C4H10N12O2 (space group Cc) | DFT-HSE06 | computed least direct gap: 4.09 eV | computed band gap with spin-orbit coupling: 3.95 eV
C10H14B2CdCl4N2O4 (space group P-1), holes | r2SCAN+SOC | highest power factor over relaxation time (300 K): 14 ×10¹⁰ W/(m K² s) | highest power factor over relaxation time (600 K): 20 ×10¹⁰ W/(m K² s) | highest power factor over relaxation time (900 K): 20 ×10¹⁰ W/(m K² s)
diamond (carbon), substitutional Ga, 1 in 54 | DFT-r2SCAN (remark: doubtful) | mean distance from the doped site to its 4 nearest neighbours: 1.790 Å | change in volume per atom: 3.630 %
Li3O4Os (space group P2/c) | DFT-r2SCAN | sizes of spin moments (with spin-orbit coupling, Os): 1.20 μB
EuNaSnTl (space group F-43m) | DFT-r2SCAN | states at Fermi level with spin-orbit coupling: 0.20 per eV per atom
PtRuTi (space group Amm2) | DFT-r2SCAN | permittivity at 633 nm (ε1): 9.9 | permittivity at 633 nm (ε2): 39
CuNiO6Te (space group P4_2nm) | r2SCAN+U | nearest neighbours (Te–O): 1.91 Å | nearest neighbours (Ni–O): 1.92 Å | nearest neighbours (Cu–O): 1.94 Å
Y2Zn3Ga2 (space group C2/m) | DFT-r2SCAN | permittivity at 633 nm (ε1): -0.84 | permittivity at 633 nm (ε2): 21